* Rb$_4$KNp$_3$O$_{12}$ (Im$\bar{3}$m, no. 229): DFT (r2SCAN) net magnetization 0.00 μB/atom
* Mg$_6$RhIn$_2$ (P$\bar{6}$2m, no. 189): PBEsol+DMFT largest local d moment surviving at long times in the paramagnet 0.027 Bohr magnetons, highest instantaneous on-site magnetic moment of the d electrons 0.916 Bohr magnetons, mass enhancement factor 1.012
* Ta$_2$Ni(211) deposited on Li$_2$CN$_2$(213): r2SCAN+rVV10 (remark: this method failed a lab check: work of separation) work of separation 1.99 J m⁻²
* ScRu contact on GaN(000$\bar{1}$): r2SCAN with HSE06 band edges (remark: this method failed its lab check) Schottky barrier Φ$_n$ 0.74 eV, Schottky barrier Φ$_p$ 2.41 eV
* CsMgAs (P4/nmm): hybrid DFT (HSE06) calculated E$_{gap}$ 1.89 eV
* Hf$_2$Zr$_2$Al$_3$ (P6/mmm, no. 191), (0001) in-plane biaxial strain of +2%: hybrid DFT (HSE06) volume 19.9 Å³ per atom
* ScNi$_2$Sb$_2$ (P4/nmm, no. 129): DFT (r2SCAN) 5p orbital population per Sb atom (occupied states) 3.7, occupied Sb 5p band centre relative to E$_F$ -4.21 eV
* Tl$_4$ThTe$_4$ (C2/m, no. 12): r2SCAN+rVV10 (remark: without LO-TO splitting) highest-frequency Γ mode without LO–TO splitting 132 cm^-1
* Zr6RhAs2 (P31m), neutral As-on-Zr antisite (14-fold site), 27-atom cell, from the pure elements: vdW-DF2 (remark: doubtful: it includes the strain energy of another functional's geometry) defect formation enthalpy ΔH$_f$ 0.40 eV
* NaHgBrF$_2$ (P2$_1$/m, no. 11): r2SCAN+rVV10 CBM effective mass 0.49 mₑ
* LaPt$_3$Al$_5$ (Pnma, no. 62): DFT (r2SCAN) heat of formation -1.12 eV atom⁻¹
* V$_2$MoF$_8$ (C2/m, no. 12): r2SCAN+U mean Bader effective charge Q$_B$ of V 1.91 e, mean Bader effective charge Q$_B$ of Mo 2.22 e, mean Bader effective charge Q$_B$ of F -0.76 e
* Na$_5$AsSe$_4$Br$_2$ (Amm2, no. 38): r2SCAN with independent particles and HSE06's gap, where absorption reaches 1 per μm (remark: 0.58 eV above the gap) photon energy at which the absorption coefficient reaches 1 μm⁻¹ 2.76 eV
* SeS (C2, no. 5), electrons: HSE06 + SOC maximum S²σ/τ at 300 K 14 ×10¹⁰ W/(m K² s), maximum S²σ/τ at 600 K 36 ×10¹⁰ W/(m K² s), maximum S²σ/τ at 900 K 58 ×10¹⁰ W/(m K² s)
* RbNaZnS$_2$ (C2/c, no. 15): r2SCAN+rVV10 electric field gradient V$_{zz}$ at S -4.96 ×10²¹ V/m², S quadrupolar asymmetry parameter η$_Q$ 0.66, size of the S NMR quadrupolar coupling C$_Q$ 8.33 MHz, highest nuclear quadrupole resonance frequency of sulfur 4.45 MHz
* KSrSb (P4/nmm, no. 129), keeping the KCaSb lattice: DFT (r2SCAN) median optical transition energy E$_{med}$ 3.861 eV
* zincblende ZnS (F$\bar{4}$3m, no. 216): Boltzmann equation in r2SCAN r2SCAN BTE coherent share of κ$_{lat}$ at 300 K 1.08 %, κ$_L$,max/κ$_L$,min at 300 K (r2SCAN, BTE) 1.00, lattice thermal conductivity along the least conductive direction at 300 K (BTE, r2SCAN) 36.06 W/m-K, average phonon broadening relative to mode frequency at 300 K from the BTE with the r2SCAN functional 1.78 %, r2SCAN direction-averaged lattice thermal conductivity κ$_L$ at 300 K 36.1 W/m-K; vs measured: thermal conductivity 27 W/(m K) (cubic, single crystal, undoped)
* Mg$_2$CrWO$_6$ (P1, no. 1): hybrid DFT (HSE06) calculated E$_{gap}$ 1.32 eV
* Y3CuSnSe7 (P6_3): r2SCAN+rVV10 lattice thermal conductivity along the most conductive direction at 300 K (BTE, r2SCAN) 0.91 W/m-K
* CaCo$_2$Si (R$\bar{3}$m, no. 166): DFT (r2SCAN) electric field gradient V$_{zz}$ at Ca -4.76 ×10²¹ V/m², Ca quadrupolar asymmetry parameter η$_Q$ 0.00, size of the Ca NMR quadrupolar coupling C$_Q$ 4.70 MHz, highest nuclear quadrupole resonance frequency of calcium 1.01 MHz, electric field gradient V$_{zz}$ at Co 4.37 ×10²¹ V/m², Co quadrupolar asymmetry parameter η$_Q$ 0.00
* amorphous Zr62Nb22P10Si6: DFT (r2SCAN) (remark: a learned potential made the glass) density 6.633 g cm⁻³, average coordination number 12.08, average bond distance 3.084 Å, formation energy per atom -0.307 eV atom⁻¹
* SrSnTeO$_6$ (P312, no. 149): DFT (r2SCAN) NLO coefficient d$_{powder}$ 0.34 pm/V, d$_{max}$ for E(2ω) ∥ E(ω) 0.50 pm/V, Miller's delta 0.031 pm/V
* ordered Mo$_{0.5}$W$_{0.5}$N$_2$ (Pmm2, no. 25): DFT-PBEsol calculated E$_{gap}$ 1.06 eV
* defect chalcopyrite CdGa2Te4 (I-4): r2SCAN and r2SCAN+rVV10 ε(0) 11.4